First-principles data

We ran revPBE+D3 on PbSi3O8 (Immm) (remark: doubtful: it includes the strain energy of another functional's geometry) and found that its mixing enthalpy with respect to P42/mnm PbO2 and P42/mnm SiO2 is 230.5 meV/atom.